Q: What does HISS give for HfAlC2 in P4/mmm?
A: The volume of the unit cell is 45.47 Å³ and the number of atoms in the cell is 4.

Task: estimate the r2SCAN meta-GGA result for MnTe5 in Cmmm (remark: not the ground state).
Answer: volume of the unit cell (Z = 2) 383.6 Å³

Q: What does HSE06 hybrid DFT give for hexagonal antiperovskite Ba3NSb?
A: The volume of the unit cell is 333.3 Å³ and the number of atoms in the cell is 10.

Q: What does GGA-PBE give for CdSSe4 in Pmn21?
A: The volume of the unit cell is 433.9 Å³, the number of formula units Z is 2 and the volume per atom is 36.16 Å³.

Task: estimate the PET-OMat-S+D3(BJ) (machine-learned potential) result for alpha-cadmium diphosphide.
Answer: volume of the unit cell 275.6 Å³, number of formula units Z 4 and volume per atom 22.97 Å³

Task: estimate the r2SCAN meta-GGA result for AgAlS6Te2Zn6 in Cm.
Answer: volume of the unit cell (Z = 2) 704.0 Å³

Task: estimate the PET-MAD-S 1.6 (machine-learned potential) result for Ga2NAs in P3m1.
Answer: volume of the unit cell (Z = 1) 66.74 Å³ and volume per atom 16.69 Å³

Task: estimate the vdW-DF-cx result for Rh3Zn in Pmmm.
Answer: volume of the unit cell (Z = 1) 54.40 Å³

Q: What does N12 give for Al4CuNi3Rh4 in Amm2 (remark: doubtful: it relaxed to a cell whose proportions differ from the given one's by over 8%)?
A: The volume of the unit cell (24 atoms) is 342.7 Å³ and the volume per atom is 14.28 Å³.

Q: What does r2SCAN+rVV10 give for SnSrZn in P63/mmc?
A: The volume of the unit cell is 166.3 Å³ and the number of atoms in the cell is 6.

Task: estimate the WC result for Ga2NP in P3m1.
Answer: volume of the unit cell (8 atoms) 126.4 Å³

Task: estimate the PET-OMat-S (machine-learned potential) result for TaP in P63mc (remark: doubtful: it relaxed to a cell whose proportions differ from the given one's by over 8%).
Answer: volume of the unit cell (Z = 2) 76.37 Å³

Q: What does PBE0 give for sodium hexafluorotantalate in Fm-3m?
A: The volume of the unit cell (32 atoms) is 599.0 Å³.

Q: What does GGA-PBEsol give for Al4Ni3Rh in P4/mmm?
A: The volume of the unit cell (Z = 1) is 96.84 Å³.

Task: estimate the r2SCAN+rVV10 result for GeKRbSSe2 in C2/m.
Answer: volume of the unit cell (24 atoms) 745.4 Å³

Task: estimate the r2SCAN meta-GGA result for cubic tungstia.
Answer: volume of the unit cell (4 atoms) 54.83 Å³